Computed values

Task: estimate the r²SCAN result for NiSc6Se5 (#12).
Answer: abs. cross section per particle volume (small sphere in water, 400–700 nm) 14 μm²/μm³ and abs. cross section per particle volume (small sphere in water, 700–1350 nm) 8.9 μm²/μm³

Q: What does r²SCAN give for SrCa2Mg (#123)?
A: The abs. cross section per particle volume (small sphere in water, 400–700 nm) is 59 μm²/μm³ and the abs. cross section per particle volume (small sphere in water, 700–1350 nm) is 6.8 μm²/μm³.

Q: What does r²SCAN give for ZrAuZnSn (Pmmm)?
A: The abs. cross section per particle volume (small sphere in water, 400–700 nm) is 12 μm²/μm³ and the abs. cross section per particle volume (small sphere in water, 700–1350 nm) is 6.2 μm²/μm³.

Q: What does r²SCAN give for CoB (cobalt monoboride) (#62)?
A: The abs. cross section per particle volume (small sphere in water, 400–700 nm) is 16 μm²/μm³ and the abs. cross section per particle volume (small sphere in water, 700–1350 nm) is 2.9 μm²/μm³.

Q: What does r²SCAN give for Ca2Zn4SnGe3 (#115)?
A: The abs. cross section per particle volume (small sphere in water, 400–700 nm) is 9.7 μm²/μm³ and the abs. cross section per particle volume (small sphere in water, 700–1350 nm) is 6.2 μm²/μm³.

Q: What does r²SCAN give for CaPtAu (#74)?
A: The abs. cross section per particle volume (small sphere in water, 400–700 nm) is 20 μm²/μm³ and the abs. cross section per particle volume (small sphere in water, 700–1350 nm) is 4.5 μm²/μm³.

Task: estimate the r²SCAN result for ScTi2PtN (#140).
Answer: abs. cross section per particle volume (small sphere in water, 400–700 nm) 15 μm²/μm³ and abs. cross section per particle volume (small sphere in water, 700–1350 nm) 4.0 μm²/μm³

Q: What does r²SCAN give for Tm3Cu4Sn4 (#12)?
A: The abs. cross section per particle volume (small sphere in water, 400–700 nm) is 12 μm²/μm³ and the abs. cross section per particle volume (small sphere in water, 700–1350 nm) is 4.8 μm²/μm³.

Q: What does r²SCAN give for ZrAu5 (#189)?
A: The abs. cross section per particle volume (small sphere in water, 400–700 nm) is 13 μm²/μm³ and the abs. cross section per particle volume (small sphere in water, 700–1350 nm) is 8.7 μm²/μm³.

Task: estimate the r²SCAN result for LaRhPtIn (P-6m2).
Answer: abs. cross section per particle volume (small sphere in water, 400–700 nm) 19 μm²/μm³ and abs. cross section per particle volume (small sphere in water, 700–1350 nm) 6.2 μm²/μm³

Q: What does r²SCAN+rVV10 give for AuSn6Se3S2 (C2/m)?
A: The abs. cross section per particle volume (small sphere in water, 400–700 nm) is 13 μm²/μm³ and the abs. cross section per particle volume (small sphere in water, 700–1350 nm) is 4.9 μm²/μm³.

Q: What does r²SCAN give for Co3As (#63)?
A: The abs. cross section per particle volume (small sphere in water, 400–700 nm) is 16 μm²/μm³ and the abs. cross section per particle volume (small sphere in water, 700–1350 nm) is 4.0 μm²/μm³.

Q: What does r²SCAN give for Ca6In2O (Fm-3m)?
A: The abs. cross section per particle volume (small sphere in water, 400–700 nm) is 27 μm²/μm³ and the abs. cross section per particle volume (small sphere in water, 700–1350 nm) is 4.8 μm²/μm³.

Q: What does r²SCAN give for BaAg2O3 (#59)?
A: The abs. cross section per particle volume (small sphere in water, 400–700 nm) is 31 μm²/μm³ and the abs. cross section per particle volume (small sphere in water, 700–1350 nm) is 3.0 μm²/μm³.

Task: estimate the r²SCAN result for CaMgRh2Ge2 (#99).
Answer: abs. cross section per particle volume (small sphere in water, 400–700 nm) 17 μm²/μm³ and abs. cross section per particle volume (small sphere in water, 700–1350 nm) 6.8 μm²/μm³

Q: What does r²SCAN give for CaLaSn6 (#123)?
A: The abs. cross section per particle volume (small sphere in water, 400–700 nm) is 12 μm²/μm³ and the abs. cross section per particle volume (small sphere in water, 700–1350 nm) is 2.1 μm²/μm³.